Crystal; Symmetry; Case; Functional; Result
rhombohedral Al5P3AsSb; No. 160; -; MACE-MPA-0 (machine-learned potential); lowest optical phonon at the zone centre (negative if imaginary) 50.81 cm⁻¹
hexagonal Mo2Se3Te; No. 187; -; rVV10; lowest optical phonon at the zone centre (negative if imaginary) 15.81 cm⁻¹
tetragonal CsNa2PSe4; No. 121; -; DFT (r2SCAN); lowest optical phonon at the zone centre (negative if imaginary) 32.68 cm⁻¹
hexagonal RuB; No. 187; +2% biaxial strain in the (10-10) plane, other dimensions held; DFT-PBEsol; lowest optical phonon at the zone centre (negative if imaginary) 503.2 cm⁻¹
orthorhombic TiV2Ga3; No. 65; -; DFT (r2SCAN); lowest optical phonon at the zone centre (negative if imaginary) 174.2 cm⁻¹
tetragonal SrZn3Ga; No. 107; -; PET-OMAD-S (machine-learned potential); lowest optical phonon at the zone centre (negative if imaginary) 67.83 cm⁻¹
SrRh2B2N; I4/mmm; at 5 GPa; PET-OMat-S (machine-learned potential); lowest optical phonon at the zone centre (negative if imaginary) 118.9 cm⁻¹
1T-TiS2; -; +3.38% shear strain between [11-20] and [1-100]; DFT (LDA); lowest optical phonon at the zone centre (negative if imaginary) 192.4 cm⁻¹
Mg2HgGe; Fm-3m; -; vdW-DF2; lowest optical phonon at the zone centre (negative if imaginary) 63.04 cm⁻¹
rhombohedral Cu5Pd; No. 155; -; DFT-PBEsol; lowest optical phonon at the zone centre (negative if imaginary) 97.96 cm⁻¹
rhombohedral InGa5AlP7; No. 160; -; DFT-PBEsol; lowest optical phonon at the zone centre (negative if imaginary) 38.95 cm⁻¹
orthorhombic Sn3Si2; No. 44; -0.5% uniaxial strain along [010]; DFT (r2SCAN); lowest optical phonon at the zone centre (negative if imaginary) 39.49 cm⁻¹
MgHgTe2; Pmn21; -; DFT-PBEsol; lowest optical phonon at the zone centre (negative if imaginary) 18.68 cm⁻¹
V3MoS5Se3; P3m1; -; rVV10; lowest optical phonon at the zone centre (negative if imaginary) 16.90 cm⁻¹
orthorhombic ZnTiO3; No. 36; +3% uniaxial strain along [010]; DFT (r2SCAN); "lowest optical phonon at the zone centre (negative if imaginary) -26.44 cm⁻¹; mean electronic relative permittivity 5.519; long-wavelength refractive index (mean over directions) 2.349"
rhombohedral Sn2Ge3SeTe4; No. 160; -2.4% biaxial strain in the (11-20) plane; rVV10; lowest optical phonon at the zone centre (negative if imaginary) 28.89 cm⁻¹
monoclinic Hf2GeS4Se2; No. 8; -1.5% uniaxial strain along [010]; rVV10; lowest optical phonon at the zone centre (negative if imaginary) -46.94 cm⁻¹
monoclinic CaNi3ZnAl; No. 10; -1.5% uniaxial strain along [100], other dimensions held; DFT (r2SCAN); lowest optical phonon at the zone centre (negative if imaginary) 124.3 cm⁻¹
orthorhombic WPt; No. 51; -; DFT (LDA); lowest optical phonon at the zone centre (negative if imaginary) 91.42 cm⁻¹
Fr2NaBiH2F4; I4/mmm; -; DFT (r2SCAN); "lowest optical phonon at the zone centre (negative if imaginary) 51.69 cm⁻¹; mean electronic relative permittivity 3.038; long-wavelength refractive index (mean over directions) 1.743; birefringence (extraordinary less ordinary index) 0.181"
rhombohedral TiNb2B6; No. 166; -; PET-OMAD-S (machine-learned potential); lowest optical phonon at the zone centre (negative if imaginary) 222.5 cm⁻¹
monoclinic InAl3N2As2; No. 8; -; MACE-MPA-0 (machine-learned potential); lowest optical phonon at the zone centre (negative if imaginary) 77.93 cm⁻¹
V2TaNbC4; Pmm2; -; DFT-PBEsol; lowest optical phonon at the zone centre (negative if imaginary) 140.2 cm⁻¹
trigonal VWSe3Te; No. 156; -; r2SCAN+D3(BJ); lowest optical phonon at the zone centre (negative if imaginary) 22.54 cm⁻¹